First-principles data

compound & space group & functional & remark & result \\
\hline
IrPdSi & F$\bar{4}$3m & PET-OMAD-S (machine-learned potential) & - & unit-cell volume 175.8 Å³; number of atoms in the cell 12; volume per atom 14.65 Å³ \\
Cu$_{2}$TiO$_{4}$ & I4$_{1}$/amd & DFT (r2SCAN) & - & unit cell volume 317.5 Å³; number of atoms in the cell 28; volume per atom 11.34 Å³ \\
Sb$_{2}$S$_{2}$Te & C2/m & optB86b-vdW & - & conventional cell volume 269.3 Å³; number of formula units Z 2 \\
Cu3Pt9Al4 & Amm2 & EAM (force field) & doubtful: it relaxed to a cell whose proportions differ from the given one's by over 8% & volume of the unit cell (Z = 2) 455.8 Å³ \\
CdSb$_{2}$ & I4$_{1}$22 & DFT (LDA) & - & conventional cell volume (Z = 4) 352.1 Å³ \\
Y$_{2}$Pd$_{6}$Sb$_{3}$ & P$\bar{6}$2m & DFT (r2SCAN) & - & cell volume V 226.3 Å³; number of formula units Z 1 \\
RhCu & Pm-3m & DFT-PBEsol & - & unit-cell volume (2 atoms) 25.14 Å³; volume per atom 12.57 Å³ \\
Pd$_{14}$CuSn & Amm2 & DFT (r2SCAN) & - & conventional cell volume (Z = 2) 481.3 Å³ \\
fluorite-type titanium dihydride & - & DFT-PBE & - & unit cell volume 86.47 Å³; number of atoms in the cell 12 \\
germanium oxide (GeO$_{2}$) & Pnma & r²SCAN+rVV10 & - & unit cell volume 119.6 Å³; number of formula units Z 4 \\
jalpaite (Ag$_{3}$CuS$_{2}$) & - & revTPSS & - & unit cell volume 828.0 Å³; number of atoms in the cell 48 \\
Y$_{4}$ZnN$_{2}$S & P$\bar{6}$m2 & DFT (r2SCAN) & - & unit cell volume 150.4 Å³; number of atoms in the cell 8 \\
Hf2Ti3Mn & R-3m & MACE-MPA-0 (machine-learned potential) & - & unit cell volume (hexagonal axes) 311.7 Å³; number of formula units Z 3 \\
Mn4B3C & Amm2 & DFT-PBE & - & volume of the unit cell (16 atoms) 130.6 Å³ \\
Rh$_{4}$Co$_{5}$ & I4/mmm & DFT (r2SCAN) & - & cell volume (18 atoms) 225.8 Å³ \\
Au$_{2}$AgSn$_{3}$ & P$\bar{3}$m1 & DFT-PBEsol & - & unit cell volume 270.0 Å³; number of atoms in the cell 12 \\
AlRuO$_{3}$ & P2$_{1}$/c & DFT (r2SCAN) & - & volume of the conventional unit cell (80 atoms) 771.2 Å³ \\
cubic SrZrO3 & Pm-3m & WC & - & conventional cell volume 70.72 Å³; number of formula units Z 1; volume per atom 14.14 Å³ \\
BiTlF$_{6}$ & Fm$\bar{3}$m & hybrid DFT (HSE06) & - & volume of the conventional unit cell 689.0 Å³; number of formula units Z 4 \\
Pb$_{2}$SnS$_{2}$Se & Imm2 & DFT-PBEsol & - & unit-cell volume (Z = 2) 310.2 Å³ \\
ordered CdSe$_{0.5}$Te$_{0.5}$ & R3m & PET-OMat-S (machine-learned potential) & - & volume of the unit cell (hexagonal axes) 396.8 Å³; number of atoms in the cell 12 \\
Nb3W5 & Im-3m & DFT-PBEsol & - & unit-cell volume 260.0 Å³; number of atoms in the cell 16; volume per atom 16.25 Å³ \\
NdRh4B4 & P42/nmc & DFT (r2SCAN) & - & unit cell volume (18 atoms) 214.2 Å³ \\
BaMgPO4F & C2/c & PBEsol0 & - & unit cell volume 416.3 Å³; number of formula units Z 4; volume per atom 13.01 Å³ \\